{"compound": "film of tetragonal TaAs (101) on tetragonal Ti2N (110)", "method": "r2SCAN+rVV10", "work of separation [J/m²]": 3.99, "shortest distance across [Å]": 2.48, "contact potential [eV]": 2.06}
{"compound": "film of tetragonal FePt (001) on cubic PtP2 (100)", "method": "r2SCAN+rVV10", "remark": "this method failed a lab check: work of separation", "work of separation [J/m²]": 3.53}
{"compound": "film of zinc-blende ZnTe (111)B on trigonal CaI2 (0001)", "method": "r2SCAN+rVV10", "work of separation [J/m²]": 0.220, "shortest distance across [Å]": 2.79, "interface dipole [eV]": 1.18}
{"compound": "film of cubic CsPbCl3 (110) on hexagonal ZnO (11-20)", "method": "r2SCAN+rVV10", "work of separation [J/m²]": 0.612, "shortest distance across [Å]": 2.32, "interface dipole [eV]": -0.342}
{"compound": "film of half-Heusler DyNiSb (110) on hexagonal MoTe2 (0001)", "method": "r2SCAN+rVV10", "work of separation [J/m²]": 0.778, "shortest distance across [Å]": 2.51, "interface dipole [eV]": -0.528}
{"compound": "film of tetragonal MgF2 (110) on cubic ZnS (110)", "method": "r2SCAN+rVV10", "work of separation [J/m²]": 0.305, "shortest distance across [Å]": 2.13, "interface dipole [eV]": -0.277}
{"compound": "film of tetragonal TeO2 (101) on rhombohedral Ga2O3 (0001)", "method": "r2SCAN+rVV10", "work of separation [J/m²]": 1.17, "shortest distance across [Å]": 1.89, "interface dipole [eV]": -1.13}
{"compound": "I-42d CuInS2(101) on I-42d CuGaSe2(101), fit 2", "method": "r2SCAN+rVV10", "work of separation [J/m²]": 1.39, "shortest distance across [Å]": 2.26, "interface dipole [eV]": 0.22}
{"compound": "film of fcc Cu (100) on cubic LaS (100), lattice match 2", "method": "r2SCAN+rVV10", "work of separation [J/m²]": 1.66, "shortest distance across [Å]": 2.71, "contact potential [eV]": 2.58}
{"compound": "film of cubic LaSn3 (111) on palmierite-type Sr3V2O8 (0001)", "method": "r2SCAN+rVV10", "remark": "this method failed a lab check: work of separation", "work of separation [J/m²]": 0.694}
{"compound": "P63/m Nb3Se4(10-10) on C2/m TiO(201)", "method": "r2SCAN+rVV10", "work of separation [J/m²]": 1.75, "shortest distance across [Å]": 2.02, "contact potential [eV]": 0.731}
{"compound": "film of rhombohedral Al4C3 (0001) on tetragonal ThOTe (001)", "method": "r2SCAN+rVV10", "work of separation [J/m²]": 0.384, "shortest distance across [Å]": 3.02, "interface dipole [eV]": -0.695}
{"compound": "TiN (001)–Ni2B (101) interface", "method": "r2SCAN+rVV10", "work of separation [J/m²]": 2.51, "work of adhesion (at most twice the metal's surface energy) [J/m²]": 2.51, "contact angle [degrees]": 66, "spacing [Å]": 1.92}
{"compound": "film of trigonal Nd2O2Se (01-11) on orthorhombic Sb2S3 (101), lattice match 2", "method": "r2SCAN+rVV10", "work of separation [J/m²]": 0.477, "shortest distance across [Å]": 2.06, "interface dipole [eV]": -0.564}
{"compound": "film of tetragonal VNi3 (001) on fcc Cu (110), lattice match 4", "method": "r2SCAN+rVV10", "work of separation [J/m²]": 3.79, "shortest distance across [Å]": 2.25, "contact potential [eV]": 0.307}
{"compound": "P6/mmm NbAu2(11-20) on Pm-3m YPd3(100)", "method": "r2SCAN+rVV10", "work of separation [J/m²]": 3.42, "shortest distance across [Å]": 2.55, "contact potential [eV]": 0.28}